DFT results

Crystal, Symmetry, Method, Cell volume per atom [Å3/atom]
Zr2Pd2P3, No. 12, r2SCAN meta-GGA, 16.8
YScIn6, No. 123, r2SCAN meta-GGA, 23.6